DFT results

| Crystal | Symmetry | Case | Theory | Result |
|---|---|---|---|---|
| GaIn3Sc4O12 | P-1 | - | DFT-PBEsol | electron effective mass 0.44 mₑ |
| ZnCdMg2O4 | P3m1 | (11-20) surface, 6.7 Å thin film | DFT-HSE06 | computed smallest valence-to-conduction band gap at the same k-point 3.026 eV |